First-principles data

[vdW-DF-C09] MgYPt2Si2 (P-3m1) (remark: doubtful: it includes the strain energy of another functional's geometry): formation enthalpy = -0.96 eV per atom
[DFT-HSE06] corundum (Al2O3), H_i–Ge_Al complex: pairing energy (energy cost of separating the pair) for (Ge_Al–H_i)^{+2} formed from Ge_Al^{+1} + H_i^{+1} = -0.42 eV, pairing energy (energy cost of separating the pair) for (Ge_Al–H_i)^{0} formed from Ge_Al^{+1} + H_i^{-1} = 1.40 eV, pairing energy (energy cost of separating the pair) for (Ge_Al–H_i)^{-1} formed from Ge_Al^{0} + H_i^{-1} = 1.54 eV, pairing energy (energy cost of separating the pair) for (Ge_Al–H_i)^{-2} formed from Ge_Al^{-1} + H_i^{-1} = 0.78 eV
[r²SCAN+rVV10] BaC6 (P63/mmc): modulus of rigidity (G) = 96 GPa, modulus of elasticity = 238 GPa
[DFT-r2SCAN] black dioptase (CuSiO3), (10-11) surface, Cu-terminated, with 2 O beneath: energy of the lowest unoccupied surface state below the CBM = 0.62 eV, mean in-plane tensile surface stress = 0.2 N/m
[r²SCAN+rVV10] Fd-3m ZrW2(111)/P42/mnm ZnF2(101) (remark: this method failed a lab check: work of separation): ideal work of separation (W_sep) = 3.01 J/m^2
[DFT-r2SCAN] BaSrCu2Si2 (P-3m1): formation enthalpy = -0.34 eV per atom
[DFT-r2SCAN] Mg2TaN3 (Cmc21): ε(0) = 9.2
[r²SCAN with HSE06 band edges] BaLu2O4 (Pnma), interstitial Lu (remark: further charges may be stable): no. of unpaired e⁻ (charge +3) = 0.00, no. of unpaired e⁻ (charge +2) = 1
[DFT-r2SCAN] Y3Co13B2 (P6/mmm): net spin moment = 0.97 μB/atom
[DFT-r2SCAN] Ca2YNpN4 (P2/m): average volume per atom = 14.8 Å3/atom
[r²SCAN+rVV10] Sr3ZnO (Pm-3m): unsigned quadrupole coupling constant (QCC) of Zn = 2.00 MHz, highest zero-field quadrupole resonance frequency of the Zn nuclei = 0.599 MHz, Vzz(O) = -0.07 ×10²¹ V/m², EFG asymmetry parameter η at the O site = 0.00, unsigned quadrupole coupling constant (QCC) of O = 0.045 MHz, highest zero-field quadrupole resonance frequency of the O nuclei = 0.014 MHz
[DFT-r2SCAN] La10In3Te3 (P-62m): average QTAIM atomic volume of La = 29.9 Å³, average QTAIM atomic volume of In = 41.2 Å³, average QTAIM atomic volume of Te = 39.5 Å³
[HLE16] CsKRb2Li4Te4 (I4mm), +1.5% biaxial strain in the (001) plane, other dimensions held: average ε∞ = 3.510, directionally averaged long-wavelength refractive index = 1.873, refractive index difference ne − no = -0.079
[DFT-r2SCAN] Cr2P3 (C2/m): maximum integrated spin magnetization within an atomic sphere = 2.25 μB
[r²SCAN+U] CuMg5O6 (Pmma): bulk modulus B0 = 167 GPa
[r²SCAN+D3(BJ)-ATM] NaLiSn2Br6 (R3): ε(0) = 16.5